Calculated properties

Within PBEsol, Y4ZrCu (space group P4/mmm) is found to have a unit cell volume (Z = 1) of 155.2 Å³.

Within r2SCAN, Zr3GeP (space group #63) is found to have a unit cell volume of 401.8 Å³ and a number of atoms in the cell of 20.

Co5GaAl4 (space group P4/mmm) was studied in HSE06, where its unit cell volume equals 111.6 Å³ and its number of formula units Z equals 1.

HfZrTi2S8 (space group Cmm2) was studied in PBE, where its unit cell volume equals 516.5 Å³, its number of formula units Z equals 2 and its volume per atom equals 21.52 Å³.

LiBa3RuIrO9 (space group #186) was studied in HSE06, where its unit cell volume (30 atoms) equals 414.3 Å³.

Ga5In3N8 (space group #156) was studied in GFN1-xTB (tight binding), where its unit cell volume equals 230.7 Å³ and its number of formula units Z equals 1.

Within HSE06+D3, Ni(NH3)2Cl2 (space group C2/m) is found to have a unit cell volume of 227.3 Å³, a number of atoms in the cell of 22 and a volume per atom of 10.33 Å³.

Sc6Sn2O (space group #164) was studied in r2SCAN+rVV10, where its unit cell volume (Z = 1) equals 177.6 Å³.

Within MS0, RbKNa2S2 (space group #99) is found to have a unit cell volume of 160.1 Å³ and a number of formula units Z of 1.

Ti3As (space group Pm-3n) was studied in PBE, where its unit cell volume equals 126.7 Å³ and its number of formula units Z equals 2.

Within PBEsol, ScBi2FeO6 (space group #146) (remark: not the ground state) is found to have a unit cell volume (hexagonal axes) of 387.7 Å³ and a number of formula units Z of 3.

Sc3Co3Zn8 (space group #71) was studied in r2SCAN, where its unit cell volume (Z = 2) equals 425.0 Å³.

RbYS2 (space group P63/mmc) was studied in r2SCAN, where its unit cell volume equals 219.0 Å³ and its number of formula units Z equals 2.

CaSn (space group #63) was studied in WC, where its unit cell volume (8 atoms) equals 236.5 Å³.

Within PBEsol, ordered Hf0.5Zr0.5O2 (space group #47) is found to have a unit cell volume (12 atoms) of 150.4 Å³ and a volume per atom of 12.53 Å³.

V2CSb (space group #194) was studied in PBEsol, where its unit cell volume (Z = 2) equals 105.6 Å³.

InSbSe (space group #6) was studied in r2SCAN+rVV10, where its unit cell volume (6 atoms) equals 200.3 Å³.

Within PET-OMat-S (machine-learned potential), 4H-germanium (space group #194) is found to have a unit cell volume of 191.8 Å³ and a number of atoms in the cell of 8.

CuSeO3 (space group P21/m) was studied in MACE-MPA-0 (machine-learned potential), where its unit cell volume equals 244.1 Å³ and its number of atoms in the cell equals 20.

HfNb3PtIn (space group P1) was studied in HSE12s, where its unit cell volume equals 219.6 Å³ and its number of formula units Z equals 2.

Within r2SCAN, LiCrHf2N4 (space group #119) is found to have a unit cell volume of 167.4 Å³ and a number of formula units Z of 2.

Within r2SCAN+U, Na3UO4 (space group #65) is found to have a unit cell volume (16 atoms) of 217.4 Å³ and a volume per atom of 13.59 Å³.

LaLuAg2O2 (space group Imma) was studied in MACE-MPA-0 (machine-learned potential), where its unit cell volume (24 atoms) equals 468.2 Å³.

Within GFN1-xTB (tight binding), PbSi4CGe4 (space group #160) is found to have a unit cell volume (hexagonal axes) of 651.1 Å³ and a number of atoms in the cell of 30.